With vdW-DF3-opt1, we obtain for Be2Zn4S2TeSe3 in C2 (remark: doubtful: it includes the strain energy of another functional's geometry) an enthalpy of mixing ΔH_mix from the Imm2 end members BeZn2SSe2 and BeZn2STe2 of 7.332 meV/atom.